{"formula": "crystalline Nb on top of a-HfO2, with 4.5 O/nm² at the interface", "xc": "r2SCAN with HSE06 band edges", "remark": "a learned potential made the glass; doubtful", "Schottky barrier to the valence band [eV]": 4.012}
{"formula": "crystalline Zr3HfC4 on top of a-ZrO2, with 7 O/nm² at the interface", "xc": "r2SCAN with HSE06 band edges", "remark": "a learned potential made the glass; doubtful", "Schottky barrier to the valence band [eV]": 4.245}